DFT results

Task: estimate the r²SCAN with HSE06 band edges result for interstitial O in Sm(IO3)3 [P21/c] (in equilibrium with the phases into which the crystal would decompose) (remark: further charges may be stable).
Answer: energy of defect formation with the Fermi level at the gap centre 1.68 eV

Task: estimate the r²SCAN with HSE06 band edges result for the Cr(Cu) defect in cubic Cu3N [#221] (chemical potentials set by the host's decomposition products).
Answer: energy of defect formation with the Fermi level at the gap centre 1.98 eV

Q: What does r²SCAN+rVV10 with HSE06 band edges give for the S(Se) defect in 4H-GaSe (2a site (0, 0, 0.21), most favorable growth conditions for the defect)?
A: The energy of defect formation with the Fermi level at the gap centre is 0.07 eV.

Task: estimate the r²SCAN with HSE06 band edges result for the H(i) defect in monoclinic RhSnS [#14] (under the most favorable growth conditions for the defect).
Answer: energy of defect formation with the Fermi level at the gap centre 1.25 eV

Task: estimate the r²SCAN+rVV10 with HSE06 band edges result for the As(Se) defect in orthorhombic Y2Se3 [#70] (32h position, fractional coordinates 0.12, 0.37, 0.21, optimal growth conditions for forming this defect).
Answer: energy of defect formation with the Fermi level at the gap centre 1.42 eV

Q: What does r²SCAN with HSE06 band edges give for the V(Cu) defect in tetragonal LaBiCu2O2Se2 [#99] (under the most favorable growth conditions for the defect)?
A: The energy of defect formation with the Fermi level at the gap centre is 0.14 eV.

Task: estimate the r²SCAN+rVV10 with HSE06 band edges result for Sb on Te's site in trigonal Te [P3121] (in the growth that favours it most).
Answer: energy of defect formation with the Fermi level at the gap centre 0.33 eV

Q: What does r²SCAN with HSE06 band edges give for the Mg(Li) defect in tetragonal Li5La5Si4N12 [#117] (Wyckoff 2c, x = 0, y = 0.5, z = 0, in the chemical potential limit that most favors the defect) (remark: further charges may be stable)?
A: The energy of defect formation with the Fermi level at the gap centre is -0.58 eV.

Q: What does r²SCAN with HSE06 band edges give for the Ge(i) defect in tetragonal Hf3GeO8 [#121] (under the most favorable growth conditions for the defect) (remark: further charges may be stable)?
A: The energy of defect formation with the Fermi level at the gap centre is 6.12 eV.

Task: estimate the r²SCAN+rVV10 with HSE06 band edges result for the Al(P) defect in triclinic K3AlP2 [#2] (Wyckoff position 2i (0.5, 0.83, 0.32), at the chemical potential limit that most favours the defect).
Answer: energy of defect formation with the Fermi level at the gap centre 1.79 eV

Q: What does r²SCAN with HSE06 band edges give for the O(i) defect in orthorhombic BaSO4 [#62] (under the most favorable growth conditions for the defect)?
A: The energy of defect formation with the Fermi level at the gap centre is 2.35 eV.

Q: What does r²SCAN with HSE06 band edges give for the V(Sr) defect in Sr-hardystonite (Sr2ZnSi2O7) (under the most favorable growth conditions for the defect) (remark: further charges may be stable)?
A: The energy of defect formation with the Fermi level at the gap centre is 1.26 eV.

Q: What does r²SCAN with HSE06 band edges give for the Se(Sb) defect in cubic YNiSb [#216] (under the most favorable growth conditions for the defect)?
A: The energy of defect formation with the Fermi level at the gap centre is 1.36 eV.

Q: What does r²SCAN with HSE06 band edges give for the O(P) defect in tetragonal CuAl3P2Se2 [#115] (under the most favorable growth conditions for the defect) (remark: further charges may be stable)?
A: The energy of defect formation with the Fermi level at the gap centre is 2.76 eV.

Task: estimate the r²SCAN+rVV10 with HSE06 band edges result for the Br(Cl) defect in orthorhombic LiNb6Cl19 [#51] (Wyckoff position 2f (0.25, 0.5, 0.58), growth conditions most favorable for the defect).
Answer: energy of defect formation with the Fermi level at the gap centre 0.11 eV

Task: estimate the r²SCAN with HSE06 band edges result for Pm on Ag's site in AgTaS3 [Cmcm] (in the growth that favours it most) (remark: further charges may be stable).
Answer: energy of defect formation with the Fermi level at the gap centre 1.87 eV

Task: estimate the r²SCAN+rVV10 with HSE06 band edges result for V on Ge's site in Ge4Se3S [P-1] (site 2i at 0.24 0.62 0.62, in the growth that favours it most).
Answer: energy of defect formation with the Fermi level at the gap centre 1.41 eV

Q: What does r²SCAN with HSE06 band edges give for Al on Be's site in Zn3BeSe4 [I-42m] (in the growth that favours it most)?
A: The energy of defect formation with the Fermi level at the gap centre is -0.08 eV.

Task: estimate the r²SCAN+rVV10 with HSE06 band edges result for the V(Sn) defect in tetragonal ZnSnSb2 [#122] (under the most favorable growth conditions for the defect) (remark: further charges may be stable).
Answer: energy of defect formation with the Fermi level at the gap centre 1.35 eV

Task: estimate the r²SCAN with HSE06 band edges result for the V(O) defect in rhombohedral Ba3ZnPtO6 [#167] (under the most favorable growth conditions for the defect) (remark: further charges may be stable).
Answer: energy of defect formation with the Fermi level at the gap centre 1.51 eV

Task: estimate the r²SCAN with HSE06 band edges result for the Zn(Sc) defect in hexagonal Sc2(SeO3)3 [#176] (under the most favorable growth conditions for the defect).
Answer: energy of defect formation with the Fermi level at the gap centre 0.24 eV

Q: What does r²SCAN with HSE06 band edges give for the V(Ti) defect in monoclinic Lu2Ti4O11 [#15] (8f (0.03, 0.48, 0.4), growth conditions giving the lowest defect formation energy)?
A: The energy of defect formation with the Fermi level at the gap centre is 4.23 eV.

Task: estimate the r²SCAN+rVV10 with HSE06 band edges result for the Se(Br) defect in FeOCl-type TiNBr (chemical potentials set by the host's decomposition products).
Answer: energy of defect formation with the Fermi level at the gap centre 1.22 eV

Q: What does r²SCAN+rVV10 with HSE06 band edges give for the O(Sb) defect in tetragonal KCdSb [#129] (under the most favorable growth conditions for the defect)?
A: The energy of defect formation with the Fermi level at the gap centre is 1.70 eV.